Na2RaSiS4 (I-42m) / PBEsol / unit-cell volume (16 atoms): 396.0 Å³
LiTiSiO4 (P4122) / HSE06 / unit-cell volume (28 atoms): 264.3 Å³ / volume per atom: 9.440 Å³
ordered Hg0.25Cd0.75Te (P-43m) / r²SCAN+rVV10 / unit-cell volume: 277.0 Å³ / number of atoms in the cell: 8
In4PAs3 (Amm2) / GFN1-xTB (tight binding) / unit-cell volume: 442.5 Å³ / number of formula units Z: 2 / volume per atom: 27.66 Å³
cubic zirconium(III) nitride / r²SCAN / unit-cell volume (Z = 4): 96.58 Å³ / volume per atom: 12.07 Å³
indium monoantimonide-IV (Cmcm) / PBEsol / unit-cell volume (Z = 12): 653.8 Å³
BaPt4As6 (C2/c) / r²SCAN / unit-cell volume (Z = 4): 885.7 Å³
YAuF6 (P422) / r²SCAN / unit-cell volume: 467.5 Å³ / number of atoms in the cell: 32